DFT results

HSE06 run on Cu2ZrS3 (C2/m) finished: volume of the conventional unit cell = 461.2 Å³, number of atoms in the cell = 24
LDA run on Mg4SSe3 (R3m) finished: volume of the conventional unit cell (hexagonal axes) = 588.3 Å³, number of formula units Z = 3
r2SCAN run on CaF2P2Pt3 (C2/m, No. 12) finished: volume of the conventional unit cell = 2544 Å³, number of atoms in the cell = 160
rVV10 run on F4Si (I-43m, No. 217) (remark: doubtful: two programs disagree under rVV10) finished: volume of the conventional unit cell = 147.1 Å³, number of formula units Z = 2
r2SCAN run on CaCdF4 (P4/mmm, No. 123) finished: volume of the conventional unit cell = 79.38 Å³, number of formula units Z = 1
r2SCAN+rVV10 run on Cl6Mg3S4Se4W4 (P3, No. 143) finished: volume of the conventional unit cell = 452.8 Å³, number of formula units Z = 1
HSE06 run on SrGaAlS4 (P4/nbm) finished: volume of the conventional unit cell = 334.2 Å³, number of atoms in the cell = 14, volume per atom = 23.87 Å³
r2SCAN run on beta-N4Si3 finished: volume of the conventional unit cell (Z = 2) = 145.6 Å³
r2SCAN run on BaAl2NbO6 (I-42m) finished: volume of the conventional unit cell (Z = 2) = 211.4 Å³
SOGGA11 run on Au3Na2RbSb2 (R-3m, No. 166) finished: volume of the conventional unit cell (hexagonal axes, Z = 3) = 686.3 Å³
PBE run on BiO4V (P-4m2, No. 115) finished: volume of the conventional unit cell = 74.23 Å³, number of atoms in the cell = 6, volume per atom = 12.37 Å³
PBEsol run on Co3IrTa2 (R-3m, No. 166) finished: volume of the conventional unit cell (hexagonal axes, 18 atoms) = 236.2 Å³
PET-OMat-S (machine-learned potential) run on SrNiSn3 (I4mm) finished: volume of the conventional unit cell (Z = 2) = 251.0 Å³
r2SCAN+D3(BJ) run on TeO2 (C2/c) finished: volume of the conventional unit cell (12 atoms) = 183.8 Å³
PBEsol run on GeO (P213, No. 198) finished: volume of the conventional unit cell (Z = 4) = 112.9 Å³
SevenNet-l3i5 (machine-learned potential) run on Ti3W5 (C2, No. 5) finished: volume of the conventional unit cell = 256.4 Å³, number of atoms in the cell = 16
r2SCAN run on HfSb3SnZr4 (C2/m, No. 12) finished: volume of the conventional unit cell (36 atoms) = 796.7 Å³
SevenNet-0 (machine-learned potential) run on GaAl4B3As8 (Cm) finished: volume of the conventional unit cell (32 atoms) = 631.2 Å³
r2SCAN+D4 run on LiOH (P4/nmm) finished: volume of the conventional unit cell (6 atoms) = 51.54 Å³
r2SCAN run on Ag3Al (Fm-3m, No. 225) finished: volume of the conventional unit cell = 267.2 Å³, number of formula units Z = 4
r2SCAN run on ordered Hf0.25Zr0.75GaSb (I4mm, No. 107) finished: volume of the conventional unit cell = 520.8 Å³, number of atoms in the cell = 24
SCAN+rVV10 run on Hf2BiAs (R-3m) finished: volume of the conventional unit cell (hexagonal axes, 12 atoms) = 263.3 Å³
PET-OMat-S (machine-learned potential) run on CoFeNi6Pt4 (Immm, No. 71) finished: volume of the conventional unit cell (Z = 2) = 303.4 Å³
r2SCAN run on BaO3Ta (Pm-3m, No. 221) finished: volume of the conventional unit cell = 68.72 Å³, number of formula units Z = 1
PBEsol run on MgCd3Se2Te2 (Cm) finished: volume of the conventional unit cell = 489.6 Å³, number of formula units Z = 2
MACE-MPA-0 (machine-learned potential) run on CaO6Ru2 (P-31m, No. 162) finished: volume of the conventional unit cell = 119.5 Å³, number of formula units Z = 1
r2SCAN+D4 run on Cl2H3NS2 (P1, No. 1) finished: volume of the conventional unit cell (8 atoms) = 143.4 Å³, volume per atom = 17.93 Å³
r2SCAN run on BaMg4Zn9 (I4/mcm, No. 140) finished: volume of the conventional unit cell (56 atoms) = 1027 Å³, volume per atom = 18.34 Å³
PET-OMAD-S (machine-learned potential) run on Al2Ir3Ta (P63/mmc, No. 194) finished: volume of the conventional unit cell = 176.8 Å³, number of atoms in the cell = 12
PBEsol run on PdScSn (F-43m, No. 216) finished: volume of the conventional unit cell (Z = 4) = 252.8 Å³
r2SCAN run on Zr2CoH5 (P4/ncc) finished: volume of the conventional unit cell = 268.2 Å³, number of atoms in the cell = 32, volume per atom = 8.380 Å³
PBEsol run on B2 CuLu finished: volume of the conventional unit cell (Z = 1) = 37.08 Å³